Calculated properties

With an estimate of Ce³⁺'s light (r2SCAN+U ΔSCF and a learned potential's force constants), we obtain for La2SiO5 (P21/c) a Ce(III) luminescence Stokes shift (est.) of 0.16 eV and an estimated spectral width of each of the two luminescence bands of trivalent cerium at 300 K of 164 meV.
Calculations on free carriers (electrons) in rhombohedral ZnSnF₆ (R3̄) with r2SCAN with spin–orbit coupling yield a highest power factor normalised by the relaxation time at 300 K of 3.1 ×10¹⁰ W/(m K² s), a highest power factor normalised by the relaxation time at 600 K of 8.6 ×10¹⁰ W/(m K² s) and a highest power factor normalised by the relaxation time at 900 K of 15 ×10¹⁰ W/(m K² s).
With r²SCAN, we obtain for Li2Ge2Se3 (C2/m) an E_form of -0.65 eV/atom.
Calculations on Fm-3m BaF2(111) on I-42d AgGaTe2(101), fit 2 with r2SCAN+rVV10 yield a W_sep of 0.253 J m-2, a shortest interfacial contact distance of 1.89 Å and an interfacial dipole of -0.684 eV.
Calculations on KNaLaBiO5 (P4/nmm) with r²SCAN yield a r2SCAN band gap without spin-orbit coupling of 1.83 eV.
Calculations on interstitial Ti (Tiᵢ) in monoclinic La₂Ti₂O₇ with HSE yield an emission FWHM at 300 K for hole capture in charge state +3 of 0.72 eV.
With r²SCAN, we obtain for the (100) facet of monoclinic Ti₃GaAl₂ (C2/m) (4.2 Å film) a work function of 3.98 eV.
With LDA, we obtain for substitutional S on the O site (SO) (4-fold site) in monoclinic Rb₂Li₂ThO₄ (C2/m) (1 in 16) (remark: doubtful: it includes the strain energy of another functional's geometry) a substitution energy E_sub of 2.53 eV.
Calculations on CdHgZn2Se4 (R3m) with SevenNet-0 (machine-learned potential) yield a lowest zone-center optical phonon frequency (negative if imaginary) of 21.82 cm^-1.
Calculations on VMnCoSi (F-43m) with r²SCAN (remark: metallic, and in good metals electrons carry most of the heat) yield a Pugh's ratio B/G of 1.84, a longitudinal acoustic velocity of 7.37 km/s, a transverse speed of sound of 4.14 km/s, a Debye-averaged speed of sound of 4.61 km/s, a Debye temperature of 615 K and a minimum lattice contribution to the thermal conductivity of 1.8 W/m-K.
Calculations on monoclinic RbLiBaCl₄ (P2₁/m) with r2SCAN+rVV10 yield a V_zz(Rb) of -3.94 ×10²¹ V/m², a η_Q(Rb) of 0.57, a Rb quadrupolar coupling constant C_Q (absolute value) of 12.7 MHz, a highest Rb NQR frequency of 6.68 MHz, a V_zz(Li) of -0.039 ×10²¹ V/m² and a η_Q(Li) of 0.65.
Calculations on monoclinic InGaAl₂O₆ (C2/c) with r2SCAN shifted to the HSE06 gap yield an index of refraction at 589 nm along a principal axis tilted 11° from a of 1.78, a refractive index along the b axis at 589 nm of 1.80 and a refractive index at 589 nm at 14° to the c axis of 1.86.
With PBEsol+DMFT at 600 K with U = 9 eV, paramagnetic, we obtain for monoclinic ZrVO₄ (P2/c) (u: 9.0, double counting: following, bands: pbesol, kelvin: 600) a DMFT gap in the paramagnetic phase of 0.61 eV, a largest long-lived local moment of the paramagnet along a single axis from dynamical mean-field theory of 0.99 μ_B and a largest equal-time local moment along one axis in DMFT of 1.52 μ_B.
With r²SCAN, we obtain for glassy Al₁₉.₉Ba₁₀Si₇.₁Ca₄.₆O₅₈.₅ (remark: a learned potential made the glass) an ε_s of 9.211.
Calculations on the (013) facet of orthorhombic Ni₈ZnSi₂ (Immm) (no spin) with r²SCAN yield a specific surface energy of 2.22 J m-2.
With r2SCAN+rVV10, we obtain for Fm-3m NbN(100) on Fm-3m LiF(100) a shortest interfacial contact distance of 2.29 Å and an interfacial dipole of 0.67 eV.
With r2SCAN with spin–orbit coupling, we obtain for mobile holes (h⁺) in orthorhombic In₃GaO₆ (Cmc2₁) (remark: The undoped crystal's own electrons and holes change the coefficient by 10 μV/K or more up to 10¹⁸ per cm³ at 900 K, and the second set's often at heavier doping and lower temperature too. Those values hang on the gap, and on giving electrons and holes the same relaxation time. r2SCAN usually makes a gap too narrow. HSE06 gives these bands a gap of 2.24 eV) a thermopower S with 1e+18 carriers/cm³ at 300 K of 688 μV K⁻¹, a thermopower S with 1e+19 carriers/cm³ at 300 K of 489 μV K⁻¹, a thermopower S with 1e+20 carriers/cm³ at 300 K of 292 μV K⁻¹ and a thermopower S with 1e+21 carriers/cm³ at 300 K of 95 μV K⁻¹.
With r2SCAN with HSE06 band edges, we obtain for interstitial O (Oᵢ) in orthorhombic TiGeO₄ (Cmmm) (in the growth that favours it most) (remark: further charges may be stable) a ΔE_f(q = 0) with the Fermi energy at the VBM of 3.79 eV, a ΔE_f(q = -1) with the Fermi energy at the VBM of 6.80 eV and a ΔE_f(q = -2) with the Fermi energy at the VBM of 8.94 eV.
Calculations on orthorhombic CsRb₂InP₂ (Ibam) with r2SCAN+rVV10 yield a ΔE(VB1–VB2) of 0.04 eV.
Calculations on P-3m1 SnS2(0001) on R-3m B6O(0001) with r2SCAN+rVV10 with HSE06 band edges yield a valence band step from the substrate to the film of 1.06 eV and a conduction band step from the substrate to the film of 0.543 eV.
Calculations on YAlN2 (Pna21) with optB88-vdW yield a reciprocal of the direction-averaged inverse hole effective mass of 1.043 m0.
Calculations on orthorhombic K₂Li₄BiAs (Pmm2) with PET-MAD-S 1.6 (machine-learned potential) yield a lowest zone-center optical phonon frequency (negative if imaginary) of 71.37 cm^-1.
Calculations on monoclinic LaHo₃S₆ (P2₁/m) with r²SCAN yield a shear modulus μ of 37.0 GPa, an E of 95.9 GPa, a ν of 0.29, a ρ of 5.78 g/cm³, an inverse volume compressibility of 77.2 GPa and an A^U of 0.22.
Calculations on NaMnCl3 (R-3) (+3% biaxial strain in the (11-20) plane) with revM11 yield a net spin moment of 1.00 μ_B/atom.